DFT results

rhombohedral CdAl<sub>4</sub>As<sub>4</sub>Te [#160] by PET-OMAD-S (machine-learned potential) → unit-cell volume (hexagonal axes, Z = 3) 742.6 Å³
tetragonal Fe<sub>2</sub>PdNi [#123] by EAM (force field) → unit cell volume 49.86 Å³, number of atoms in the cell 4, volume per atom 12.47 Å³